First-principles data

compound; space group; case; method; result; lab value
rock-salt RbCl; Fm-3m; -; PBEsol; "shear modulus (Hill average) 8.39 GPa; Young's modulus (Hill average) 21.52 GPa; elastic constant C11 38.83 GPa; elastic constant C12 5.40 GPa; elastic constant C44 5.08 GPa"; shear modulus = 7.5 GPa (cubic, 293 K, polycrystal average from single-crystal data), Young's modulus = 21 GPa (cubic, polycrystal, 293 K), C11 = 36.1 GPa (single crystal, 300 K), C12 = 6.153 GPa (NaCl type, single crystal, 298 K), C44 = 4.78 GPa (300 K)
NiSiS; Pca21; -; r2SCAN; "density 4.71 g/cm³; energy above competing phases 176 meV/atom; cohesive energy 4.56 eV/atom"; -
2H-zinc sulfide; -; +0.5% uniaxial strain along [0001]; PBEsol; "lattice constant a 3.774 Å; lattice constant c 6.233 Å; density 4.210 g/cm³; mean distance to the nearest neighbour 2.318 Å; shortest distance from Zn to its first shell of neighbours 2.318 Å; longest distance from Zn to its first shell of neighbours 2.325 Å"; "unstrained ZnS (2H wurtzite, P63mc): a = 3.823, c = 6.256 Å (pure end member of linear composition fit); unstrained ZnS (wurtzite 2H, P63mc): density = 4.09 g/cm³ (X-ray density)"
wolframite-type GaTaO4; P2/c; -; DD-r²SCANH with spin-orbit coupling; excess of the least direct gap over the band gap by DD-r2SCANH 0.20 eV; -